Computed values

Sr3CaBr8 (I4/mmm) / HSE12s (remark: doubtful) / hole mass (harmonic mean over directions) 0.791 m_e
SrKTlO2 (C2/m) / rVV10 (remark: doubtful) / hole mass (harmonic mean over directions) 1.674 m_e
HgAlNO (Pmma) / TASK / hole mass (harmonic mean over directions) 1.183 m_e
KAuCl2 (P63/mmc) / r²SCAN (remark: doubtful) / hole mass (harmonic mean over directions) 2.327 m_e
BaSrScSbO6 (Cm) / GAM (remark: doubtful) / hole mass (harmonic mean over directions) 1.422 m_e
C₁₀H₃₄N₄Rb₂O₂₂P₄ (P1̄) / GGA-PBEsol (remark: doubtful) / hole mass (harmonic mean over directions) 6.693 m_e
Na2K2SSe (P4mm) / r²SCAN (remark: doubtful: two programs disagree under PBEsol) / hole mass (harmonic mean over directions) 1.837 m_e
CuSbSeTe (C2/m) / OFR2 (remark: doubtful) / hole mass (harmonic mean over directions) 0.469 m_e
Cs2Hg3Ti2S8 (P-1) / r²SCAN (remark: doubtful) / hole mass (harmonic mean over directions) 2.707 m_e
LuGaB₂O₆ (R3̄) / LDA / hole mass (harmonic mean over directions) 1.786 m_e / shear modulus (Hill average) 88.87 GPa / Young's modulus (Hill average) 232.3 GPa / highest zone-centre vibration of the computed cell 1259 cm⁻¹ / energy of mixing from LuBO3 and GaBO3 in the R-3c structure -1.169 meV/atom / Poisson's ratio (Hill average) 0.307
HgCd₄S₂Se₃ (R3m) / r²SCAN / hole mass (harmonic mean over directions) 0.204 m_e
CaBeAsH (P3m1) / r²SCAN / hole mass (harmonic mean over directions) 0.536 m_e / shear modulus (Hill average) 55.39 GPa / Young's modulus (Hill average) 130.7 GPa / elastic constant C11 169.4 GPa / elastic constant C12 39.31 GPa
InGa₃Al₂N₆ (C222) / LDA / hole mass (harmonic mean over directions) 0.449 m_e
Na₂MgBr₂Cl₂ (I4/mmm) / LDA / hole mass (harmonic mean over directions) 1.253 m_e
SrCeN₂ (R3̄m) / r²SCAN / hole mass (harmonic mean over directions) 0.912 m_e
Ga3AsSeS2 (Cm) / rev-vdW-DF2 (remark: doubtful: the gap is so narrow that the bands may be inverted) / hole mass (harmonic mean over directions) 0.387 m_e